| crystal | space group | theory | electronic density of states at the Fermi level N(E$_{F}$) [per eV per atom] |
|---|---|---|---|
| intermetallic TiTa$_{4}$Nb | P-3m1 | r2SCAN | 1.35 |